DFT-PBEsol gives MnRe$_{2}$FeB$_{4}$ (manganese rhenium iron boride) in Pm a unit cell volume (Z = 1) of 71.50 Å³ and a volume per atom of 8.938 Å³.

DFT (r2SCAN) gives Mn$_{2}$IrCoGe$_{2}$ (manganese iridium cobalt germanide) in P-6m2 (remark: doubtful) a unit cell volume (Z = 1) of 83.41 Å³.

DFT-PBEsol gives rock-salt PbTe in Fm-3m a unit cell volume (8 atoms) of 267.4 Å³.

rev-vdW-DF2 gives H$_{3}$PS$_{4}$ in Cm a unit cell volume of 314.5 Å³ and a number of formula units Z of 2.

DFT-PBEsol predicts that Mg$_{3}$Zn$_{2}$STe$_{4}$ in Cm has a unit cell volume of 575.5 Å³, a number of formula units Z of 2 and a volume per atom of 28.77 Å³.

SevenNet-l3i5 (machine-learned potential) predicts that InAl$_{3}$N$_{3}$As in Pm has a unit cell volume (8 atoms) of 114.4 Å³.

DFT-PBE predicts that WGe$_{2}$ (tungsten germanide) in I4/mmm has a unit cell volume of 93.10 Å³ and a number of atoms in the cell of 6.

BEEF-vdW gives Co3Ni3Sn2 in R3m a unit cell volume (hexagonal axes) of 319.9 Å³, a number of formula units Z of 3 and a volume per atom of 13.33 Å³.